Calculated properties

At the r2SCAN with HSE06 band edges level, the F vacancy in K3(CO3)F [R-3c] shows a 0–0 transition energy for hole capture starting from charge state 0 of 3.83 eV, a Franck–Condon shift for hole capture at charge 0 of 0.90 eV, an average vibrational quantum for hole capture by a center of charge 0 of 51 meV, a lower limit on the Huang–Rhys factor for hole capture by a center of charge 0 of 17.6, a classical activation energy for non-radiative capture of a hole by the defect with charge 0 of 2.39 eV and an emission peak energy for radiative hole capture in charge state 0 of 2.93 eV.

At the r2SCAN with HSE06 band edges level, the As vacancy in CuPt-ordered GaAlAs2 (3a (0, 0, 0.62)) (remark: further charges may be stable) shows a zero-phonon energy for electron capture at a centre of charge +1 of 0.90 eV, a d_FC (electron capture, initial charge state +1) of 0.46 eV, a mean phonon energy ħω for electron capture at q = +1 of 14 meV, a lower bound on the Huang–Rhys factor S for electron capture in charge state +1 of 33.0, a classical NMP barrier (e⁻ capture, initial charge state +1) of 0.10 eV and a peak emission energy E_em for electron capture at charge +1 (if radiative) of 0.43 eV.

At the r2SCAN with HSE06 band edges level, a Cl dopant on an O site in Sr2V2O7 [C2/m] (crystallographic site 2c, frac. coords. [0, 0, 0.5]) (remark: further charges may be stable) shows a 0–0 transition energy for hole capture starting from charge state 0 of 3.61 eV, a Franck–Condon shift for hole capture at charge 0 of 0.87 eV, an average vibrational quantum for hole capture by a center of charge 0 of 83 meV, a lower limit on the Huang–Rhys factor for hole capture by a center of charge 0 of 10.5, a classical activation energy for non-radiative capture of a hole by the defect with charge 0 of 2.14 eV and an emission peak energy for radiative hole capture in charge state 0 of 2.74 eV.

According to r2SCAN with HSE06 band edges, a Li dopant on a Ca site in SrCa3Hf4O12 [Pm] (Wyckoff position 1b at (0.98, 0.5, 0.91)) has a zero-phonon energy for electron capture at a centre of charge 0 of 5.06 eV, a d_FC (electron capture, initial charge state 0) of 1.26 eV, a mean phonon energy ħω for electron capture at q = 0 of 49 meV, a lower bound on the Huang–Rhys factor S for electron capture in charge state 0 of 25.7, a classical NMP barrier (e⁻ capture, initial charge state 0) of 2.86 eV and a peak emission energy E_em for electron capture at charge 0 (if radiative) of 3.80 eV.